Simulation summary

[r²SCAN+U+rVV10] NpCu₂Br₆ (No. 14): absolute local spin moment on Np including SOC = 2.85 Bohr magnetons
[r²SCAN+U] USrLi₂Cl₈ (No. 65): absolute local spin moment on U including SOC = 1.76 Bohr magnetons, total spin mag. moment incl. SO coupling = 1.89 μB per formula unit